{"formula": "Mo3ReS6Te2", "sg": "Imm2", "xc": "r2SCAN+D3(BJ)", "d_max from Re to its first coordination shell [Å]": 2.407}